Calculated properties

compound, symmetry, system, theory, remark, result, lab value
CoCe₂RaS₅, I4/mcm, -, r²SCAN shifted to the HSE06 gap, -, long-wavelength index of refraction 2.43; clamped-ion dielectric permittivity ε(∞) 5.92; refractive index at a wavelength of 589 nm 2.64; long-wavelength refractive-index anisotropy 0.063; birefringence at a wavelength of 589 nm 0.195; energy at which direct absorption first reaches 1 per micrometre 2.39 eV, -
NpPtSr₂O₆, C2/m, -, r²SCAN, -, splitting between the top valence band and the next same-spin band 0.14 eV, -
C₁₂H₁₀Li₂O₆, C2/c, -, r²SCAN+rVV10, -, C46 0.5 GPa, -
Al₃GaN₃P, Amm2, -, HISS, -, minimum optical phonon frequency ω_min at the Γ point (imaginary modes negative) 127.0 cm^-1, -
Al₂MgGeN₄, Pmn2₁, -, "the study of doping limits (r²SCAN+rVV10, against HSE06's band edges)", -, p-type doping limit relative to the valence band maximum 1.80 eV; n-type pinning energy below the CBM 1.88 eV; lesser of the p-type doping limit above EV and the n-type doping limit below EC 1.80 eV, -
Co₄YB₄, P4₂/nmc, -, r²SCAN, -, centroid of the Y-projected phonon DOS 177 cm^-1; centroid of the Co-projected phonon DOS 238 cm^-1; centroid of the B-projected phonon DOS 515 cm^-1, -
CrSr₂O₃Br, P4/nmm, -, r²SCAN+U+rVV10, -, centroid of the Sr-projected phonon DOS 145 cm^-1; centroid of the Cr-projected phonon DOS 309 cm^-1; centroid of the O-projected phonon DOS 390 cm^-1; centroid of the Br-projected phonon DOS 112 cm^-1, -
Cs3RbAg2F9, P-3m1, -, HSE06, -, calculated VBM–CBM gap 1.0 eV, -
ThTlRbBr₆, P3̄1c, -, r²SCAN+rVV10, -, EFG tensor eigenvalue Vzz for Th 4.02 ×10²¹ V/m²; quadrupole asymmetry parameter for thorium 0.00; absolute value of the nuclear quadrupole coupling constant of thorium 302 MHz; maximum thorium nuclear quadrupole resonance (NQR) frequency 90.6 MHz; EFG tensor eigenvalue Vzz for Br 8.39 ×10²¹ V/m²; quadrupole asymmetry parameter for bromine 0.58, -
Li₂GeSe₃, Cc, -, HSE06, -, calculated VBM–CBM gap 2.3 eV, -
SnAuAg₆, Pmm2, -, r²SCAN, -, free-carrier plasma frequency 6.31 eV; RMS Fermi velocity 10.2 ×10⁵ m/s; ρλ 13.3 ×10⁻¹⁶ Ω m²; smallest principal plasma frequency 5.31 eV; maximum Drude plasma frequency 7.12 eV; ρλ along the most favorable axis 10.9 ×10⁻¹⁶ Ω m², -
La3Au4Al7, C2/m, -, r²SCAN, -, calculated fundamental gap including spin–orbit effects 0.00 eV, -
CrGdOSe₂, C2/m, -, r²SCAN, -, absolute value of the nuclear quadrupole coupling constant of oxygen 2.06 MHz; maximum oxygen nuclear quadrupole resonance (NQR) frequency 0.619 MHz, -
MoVCrO₇, P1̄, at 600 K, r²SCAN+U, -, CV 2.66 MJ/(m³ K), -
ZrNi5, Cmmm, on the lattice of TiNi5, SCAN, -, calculated VBM–CBM gap 0.0 eV, "unstrained ZrNi5 (AuBe5 type, F-43m): band gap = 0 eV (a metal, no gap)"
C₁₀H₁₀Cl₂N₂O, P1̄, -, r²SCAN+rVV10, -, convex hull distance ΔE_hull 336 meV atom⁻¹; E_coh 4.75 eV atom⁻¹; theoretical density 1.52 g/cm3, -
CrP₂/SiGe(001) contact, -, -, r²SCAN with HSE06 band edges, this method failed its lab check, electron Schottky barrier 0.56 eV; hole Schottky barrier 0.47 eV, -
TaBS, R3̄m, -, r²SCAN+rVV10, -, C11 327 GPa; C12 76.6 GPa; C13 18.0 GPa; C33 79.1 GPa; C44 18.4 GPa; C14 1.6 GPa, -
Ca₃BCNCl₂, Pnma, at 300 K, r²SCAN, -, median mean free path (MFP) of heat-conducting phonons 11 nm; median speed of heat-carrying phonons 2.6 km/s; median phonon lifetime (heat-carrying modes) 4.3 ps, -
Pt₅SSe₈Te, P3m1, "neutral Pt monovacancy (VPt) (site 5 of 5), 45-atom cell", optB88-vdW, -, "near-Fermi-level density of states (DOS, window half-width ≈ 0.4 eV) 0.309 states/eV per atom", -
BiCa₂SrN, P4/mmm, -, r²SCAN+rVV10, -, rms vibrational amplitude of strontium along a single axis at T = 0 K 0.042 Å; rms vibrational amplitude of calcium along a single axis at T = 0 K 0.054 Å; rms vibrational amplitude of bismuth along a single axis at T = 0 K 0.035 Å; rms vibrational amplitude of nitrogen along a single axis at T = 0 K 0.061 Å, -
BiAuTe, P2₁3, -, PET-OMat-S (machine-learned potential), -, "speed of sound (longitudinal, polycrystalline) 2.496 km/s; vt (polycrystal) 0.874 km/s; θD^el 96.60 K", -
ZnAg₂Y₃Mg₃, P31m, -, HSE06, -, "near-Fermi-level density of states (DOS, window half-width ≈ 0.4 eV) 0.600 states/eV per atom", -
Ir₂Ni₂BaRb₃O₁₂, R3m, -, r²SCAN, -, theoretical density 6.59 g/cm3; energy relative to competing phases 52 meV atom⁻¹; E_coh 4.43 eV atom⁻¹; DOS(EF) 0.44 per eV per atom, -